sX-LDA gives trigonal CsInBiH (#156) (+2% biaxial (0001) strain at constant perpendicular cell length) a strong-absorption edge at α = 10 × 10⁴ cm⁻¹ of 1.504 eV, a R(589 nm) of 33.59 %, a n at 589 nm of 3.431, an imaginary part of the refractive index at 589 nm of 1.016, a n at 193 nm of 0.645 and an imaginary part of the refractive index at 193 nm of 1.525.

GW (G0W0 from HSE06) predicts that cubic Rb2NaScCl6 (#225) has a strong-absorption edge at α = 10 × 10⁴ cm⁻¹ of 8.142 eV, a R(589 nm) of 5.057 %, a n at 589 nm of 1.580, an imaginary part of the refractive index at 589 nm of 0.000, a n at 193 nm of 1.741 and an imaginary part of the refractive index at 193 nm of 0.000.

PBEsol gives orthorhombic Cu2BiSbS2F4 (#38) a strong-absorption edge at α = 10 × 10⁴ cm⁻¹ of 2.405 eV, a R(589 nm) of 27.65 %, a n at 589 nm of 3.214, an imaginary part of the refractive index at 589 nm of 0.107, a n at 193 nm of 1.982 and an imaginary part of the refractive index at 193 nm of 1.855.

HSE06 gives Ir8Te5S7 (P1) (-2.4% biaxial strain in the (001) plane) a strong-absorption edge at α = 10 × 10⁴ cm⁻¹ of 1.382 eV, a R(589 nm) of 47.09 %, a n at 589 nm of 4.855, an imaginary part of the refractive index at 589 nm of 1.556, a n at 193 nm of 2.058 and an imaginary part of the refractive index at 193 nm of 2.192.

PBEsol predicts that tetragonal Sn5S2SeTe2 (#107) (remark: doubtful) has a strong-absorption edge at α = 10 × 10⁴ cm⁻¹ of 0.348 eV.

BEEF-vdW gives chalcopyrite CuGaS2 (I-42d) a strong-absorption edge at α = 10 × 10⁴ cm⁻¹ of 2.004 eV, a R(589 nm) of 31.80 %, a n at 589 nm of 3.438, an imaginary part of the refractive index at 589 nm of 0.683, a n at 193 nm of 2.110 and an imaginary part of the refractive index at 193 nm of 1.860. When it is measured, the refractive index is 2.67 (chalcopyrite).

LDA gives S substituting for O (site 1 of 2) in YGe2TaO8 (I-4m2) (12.5% S) a strong-absorption edge at α = 10 × 10⁴ cm⁻¹ of 2.869 eV, a R(589 nm) of 17.88 %, a n at 589 nm of 2.465, an imaginary part of the refractive index at 589 nm of 0.000, a n at 193 nm of 2.230 and an imaginary part of the refractive index at 193 nm of 1.037.

TPSSh gives cubic Be6CdHgS8 (#216) a strong-absorption edge at α = 10 × 10⁴ cm⁻¹ of 4.228 eV, a R(589 nm) of 17.16 %, a n at 589 nm of 2.415, an imaginary part of the refractive index at 589 nm of 0.000, a n at 193 nm of 3.225 and an imaginary part of the refractive index at 193 nm of 0.838.

r2SCANh predicts that orthorhombic TiSnO4 (#29) (periodic 2/2 multilayer) has a strong-absorption edge at α = 10 × 10⁴ cm⁻¹ of 4.367 eV, a R(589 nm) of 14.88 %, a n at 589 nm of 2.256, an imaginary part of the refractive index at 589 nm of 0.000, a n at 193 nm of 1.978 and an imaginary part of the refractive index at 193 nm of 1.030.

r2SCAN gives rhombohedral BaNiS2O8 (#148) a strong-absorption edge at α = 10 × 10⁴ cm⁻¹ of 4.415 eV, a R(589 nm) of 7.753 %, a n at 589 nm of 1.772, an imaginary part of the refractive index at 589 nm of 0.000, a n at 193 nm of 1.858 and an imaginary part of the refractive index at 193 nm of 0.226.

PBEsol gives rhombohedral CsICl6 (#148) a strong-absorption edge at α = 10 × 10⁴ cm⁻¹ of 2.432 eV, a R(589 nm) of 24.57 %, a n at 589 nm of 2.966, an imaginary part of the refractive index at 589 nm of 0.001, a n at 193 nm of 1.401 and an imaginary part of the refractive index at 193 nm of 0.000.

PBEsol gives cubic RhPS (#198) a strong-absorption edge at α = 10 × 10⁴ cm⁻¹ of 1.909 eV, a R(589 nm) of 53.40 %, a n at 589 nm of 5.991, an imaginary part of the refractive index at 589 nm of 1.599, a n at 193 nm of 1.670 and an imaginary part of the refractive index at 193 nm of 2.197.